{"formula": "beta-Si3N4", "sg": "P63/m", "case": "Si on N's site next to interstitial H", "xc": "hybrid DFT (HSE06)", "metastable (1+/2+) level relative to the valence band maximum [eV]": 2.17, "metastable (1+/2+) level's depth below the conduction band minimum [eV]": 3.60, "metastable (0/1+) level relative to the valence band maximum [eV]": 1.38, "metastable (0/1+) level's depth below the conduction band minimum [eV]": 4.40, "metastable (1-/0) level relative to the valence band maximum [eV]": 4.98, "metastable (1-/0) level's depth below the conduction band minimum [eV]": 0.80}
{"formula": "indium gallium zinc oxide", "sg": "P2/m", "case": "(Hf_{In} + V_{O}) complex, an ordered alloy", "xc": "hybrid DFT (HSE06)", "metastable (2+/3+) level relative to the valence band maximum [eV]": 2.69, "metastable (2+/3+) level's depth below the conduction band minimum [eV]": 0.29, "metastable (1+/2+) level relative to the valence band maximum [eV]": 2.25, "metastable (1+/2+) level's depth below the conduction band minimum [eV]": 0.73}
{"formula": "rutile TiO2", "sg": "P42/mnm", "case": "F on O's site next to Mg on Ti's site", "xc": "hybrid DFT (HSE06)", "remark": "sensitive to the host's soft mode", "metastable (1-/0) level relative to the valence band maximum [eV]": 0.26, "metastable (1-/0) level's depth below the conduction band minimum [eV]": 3.12}
{"formula": "monoclinic zirconium(IV) oxide", "case": "(C_{O} + Ca_{Zr}) complex", "xc": "hybrid DFT (HSE06)", "remark": "the host may rearrange around C_O–Ca_Zr(+2)", "metastable (2+/3+) level relative to the valence band maximum [eV]": 2.28, "metastable (2+/3+) level's depth below the conduction band minimum [eV]": 2.93}
{"formula": "quartz (silicon(IV) oxide)", "sg": "P3221", "case": "(Al_{Si} + V_{O}) complex", "xc": "DFT (r2SCAN)", "metastable (0/1+) level relative to the valence band maximum [eV]": 3.22, "metastable (1-/0) level relative to the valence band maximum [eV]": 2.83}
{"formula": "zircon (ZrSiO4)", "case": "(F_{O} + N_{O}) complex", "xc": "DFT (r2SCAN)", "remark": "the host may rearrange around F_O–N_O(-2)", "metastable (2-/1-) level relative to the valence band maximum [eV]": 4.76}
{"formula": "wurtzite aluminium nitride", "case": "(C_{N} + Ti_{Al}) complex", "xc": "hybrid DFT (HSE06)", "remark": "C_N–Ti_Al(+4) may not be converged", "metastable (3+/4+) level relative to the valence band maximum [eV]": 0.22, "metastable (3+/4+) level's depth below the conduction band minimum [eV]": 5.38}
{"formula": "ordered Hf0.5Zr0.5O2", "sg": "Pc", "case": "(Mg_{Hf} + Y_{Hf}) complex, an ordered alloy", "xc": "DFT (r2SCAN)", "remark": "Mg_Hf–Y_Hf can rearrange into a lower defect", "metastable (2-/1-) level relative to the valence band maximum [eV]": 0.89}